At the PET-OMat-S (machine-learned potential) level, ordered Hg0.75Cd0.25S (space group P-43m, cubic) shows a volume of the unit cell (8 atoms) of 214.1 Å³.
At the MACE-MPA-0 (machine-learned potential) level, MnFeNb2 (space group Fm-3m, cubic) shows a volume of the unit cell of 231.8 Å³ and a number of atoms in the cell of 16.
At the GFN1-xTB (tight binding) level, AlGa2InP4 (space group C2, monoclinic) shows a volume of the unit cell of 366.5 Å³ and a number of formula units Z of 2.
At the DFT (r2SCAN) level, PtMoSi (space group Pnma, orthorhombic) shows a volume of the unit cell (Z = 4) of 173.2 Å³.
At the r2SCAN+SOC level, ZnCd2MgTe4 (space group R3m, rhombohedral) shows a volume of the unit cell (hexagonal axes) of 796.1 Å³ and a number of formula units Z of 3.
At the PET-OMat (a learned potential that was trained on PBE), at its own relaxed structure and not DFT's level, D022 titanium trialuminide (space group I4/mmm, tetragonal) shows a volume of the unit cell of 126.7 Å³, a number of atoms in the cell of 8 and a volume per atom of 15.84 Å³.
According to DFT (PBEsol), WGeSn (space group C2/m, monoclinic) has a volume of the unit cell (12 atoms) of 205.0 Å³.
At the PBEsol+U level, CuBOSe (space group Cc, monoclinic) shows a volume of the unit cell (Z = 4) of 207.4 Å³ and a volume per atom of 12.96 Å³.
At the PET-OMAD-S (machine-learned potential) level, ordered Sc0.5Ga0.5N (space group P4/mmm, tetragonal) shows a volume of the unit cell (4 atoms) of 41.75 Å³ and a volume per atom of 10.44 Å³.
At the HSE06+D3 level, MgCaAsI (space group R-3m, rhombohedral) shows a volume of the unit cell (hexagonal axes) of 668.4 Å³ and a number of atoms in the cell of 24.
According to DFT (r2SCAN), Al2In3P5 (space group I-4m2, tetragonal) has a volume of the unit cell of 469.5 Å³ and a number of formula units Z of 2.
According to DFT (r2SCAN), La2CoInGa (space group P4/mmm) has a volume of the unit cell of 128.6 Å³ and a number of atoms in the cell of 5.
According to DFT (r2SCAN), ordered Ba0.5Ca0.5Mg2P2 (space group P2/m, monoclinic) has a volume of the unit cell of 234.0 Å³, a number of atoms in the cell of 10 and a volume per atom of 23.40 Å³.
At the r2SCAN+U level, Ni-diopside (NiCaSi2O6) shows a volume of the unit cell (Z = 4) of 437.2 Å³ and a volume per atom of 10.93 Å³.
According to rMS-RPBEl, PbTe2 (space group I4/mcm, tetragonal) has a volume of the unit cell (Z = 4) of 402.7 Å³ and a volume per atom of 33.56 Å³.
At the revPBE level, chalcopyrite FeAgSe2 shows a volume of the unit cell (Z = 4) of 400.0 Å³.
According to DFT (r2SCAN), ZrMg6Ca (space group P-6m2, hexagonal) has a volume of the unit cell of 191.0 Å³ and a number of formula units Z of 1.
According to r2SCAN+U, h-yttrium orthoferrite (space group P63/mmc, hexagonal) has a volume of the unit cell of 126.2 Å³, a number of atoms in the cell of 10 and a volume per atom of 12.62 Å³.
According to DFT (r2SCAN), Sn3Ru2 (space group I-42m, tetragonal) has a volume of the unit cell (Z = 4) of 466.2 Å³.
According to DFT (r2SCAN), CdHgMgSe3 (space group P3m1, trigonal) has a volume of the unit cell of 338.9 Å³, a number of formula units Z of 2 and a volume per atom of 28.24 Å³.
According to DFT (r2SCAN), Sn4CuIr (space group I41/amd, tetragonal) has a volume of the unit cell of 520.3 Å³, a number of formula units Z of 4 and a volume per atom of 21.68 Å³.
According to DFT (r2SCAN), Ta2MgN4 (space group P-3m1, trigonal) has a volume of the unit cell (7 atoms) of 87.57 Å³.
At the DFT (PBE) level, HgNa2O2 (space group I4/mmm, tetragonal) shows a volume of the unit cell of 161.5 Å³ and a number of atoms in the cell of 10.
According to MACE-MPA-0 (machine-learned potential), NbSbO5 (space group Cc, monoclinic) has a volume of the unit cell of 347.3 Å³, a number of atoms in the cell of 28 and a volume per atom of 12.41 Å³.